DFT results

* Ti2GaN MAX phase, +2.25% strain applied along the [0001] axis: PBEsol+DMFT electronic specific heat coefficient C_el/T 4.724 mJ/(mol K²)
* Ba4CuAgSb2O8 [I4/mmm]: PBEsol+DMFT electronic specific heat coefficient C_el/T 8.50 mJ/(mol K²)
* ZrTiGeSi3 [C2]: PBEsol+DMFT electronic specific heat coefficient C_el/T 5.442 mJ/(mol K²)
* Hf3VTe8 [R-3m]: PBEsol+DMFT electronic specific heat coefficient C_el/T 46.79 mJ/(mol K²)
* ZrV2C2 [Immm], cell parameters taken from ZrTa2C2: PBEsol+DMFT electronic specific heat coefficient C_el/T 6.675 mJ/(mol K²)
* TbRu2P2 [I4/mmm], (100) surface plane, slab thickness = 4.0 Å: PBEsol+DMFT electronic specific heat coefficient C_el/T 8.900 mJ/(mol K²)
* IrMn [P4/mmm], (001)-plane biaxial strain: +0.5%: PBEsol+DMFT electronic specific heat coefficient C_el/T 24.92 mJ/(mol K²)
* BaMo2O6 [P-31m]: PBEsol+DMFT electronic specific heat coefficient C_el/T 37.368 mJ/(mol K²)
* Y3Ru4Bi [C2/m]: PBEsol+DMFT electronic specific heat coefficient C_el/T 12.928 mJ/(mol K²)
* V6AlN [R-3]: PBEsol+DMFT electronic specific heat coefficient C_el/T 26.680 mJ/(mol K²)
* PtRh2Cd [Cmmm], cell parameters taken from PtRh2Zn: PBEsol+DMFT electronic specific heat coefficient C_el/T 10.124 mJ/(mol K²)
* Co2Pt2Ni3 [R-3m], -2.4% strain applied along the [1-100] axis: PBEsol+DMFT electronic specific heat coefficient C_el/T 136.92 mJ/(mol K²)